First-principles data

formula; space group; case; functional; DD-RSH-CAM donor transition level below the conduction band minimum [eV]; defect acceptor ionization energy EA − EV from DD-RSH-CAM [eV]; deepest defect level from the nearest band edge (DD-RSH-CAM) [eV]; DD-RSH-CAM formation energy of H_i⁺ at the VBM referenced to H₂ gas [eV]
Li₇MgCd₄AlGe₃O₁₆; P1; hydrogen interstitial; the study of a defect in DD-RSH-CAM (with r²SCAN's lattice and size correction); 0.38; 5.10; 0.38; -3.41